## glassy SiO2-CaO-B2O3 (42 mol% CaO and 13.6 mol% B2O3, balance SiO2)
r2SCAN+rVV10 results
remark: a learned potential made the glass
longitudinal sound velocity vl: 5.79 km/s
vT: 3.12 km/s